Zn₃PdAg (space group C2/c), P = 5 GPa
functional: PBEsol
density of states within about 0.2 eV of the Fermi energy: 0.276 states/eV per atom

Au₃Cu₂ (space group P-3m1), +3.6% strain applied along the [11-20] axis
functional: PBEsol
density of states within about 0.2 eV of the Fermi energy: 0.308 states/eV per atom
σ (uniaxial, tension positive): 0.489 GPa

HfTiTa₄ (space group F-43m), lattice fixed to that of HfZrTa₄
functional: HSE06
density of states within about 0.2 eV of the Fermi energy: 2.128 states/eV per atom

LaPdZnPb2 (space group I-4m2)
functional: OFR2
density of states within about 0.2 eV of the Fermi energy: 0.294 states/eV per atom